r²SCAN+rVV10 predicts that CuFe2S6 [Pmn2_1, orthorhombic] has a volume of the conventional unit cell of 256.7 Å³, a number of atoms in the cell of 18 and a volume per atom of 14.26 Å³.

revTPSS gives CaZn2 [Imma, orthorhombic] a unit cell volume of 242.5 Å³, a number of atoms in the cell of 12 and a volume per atom of 20.21 Å³.